Rh₁₇S₁₅ (Pm3̄m) / revTPSS / formation energy: -0.4 eV/atom
CrNi₃S₄ (P4̄3m) / r2SCAN meta-GGA / formation energy: -0.6 eV/atom